cubic BaSrIn2O6 (Fm-3m) | TPSS | volume of the unit cell 598.8 Å³ | number of formula units Z 4
L10 PdPt (P4/mmm) | PET-OMAD-S (machine-learned potential) | unit cell volume 29.42 Å³ | number of formula units Z 1
orthorhombic Tb4GaSbS9 (Aea2) | optB86b-vdW | cell volume (120 atoms) 2606 Å³ | volume per atom 21.72 Å³
monoclinic Bi2NbO5 (P2/c) | r2SCAN+rVV10 | cell volume V 972.8 Å³ | number of atoms in the cell 64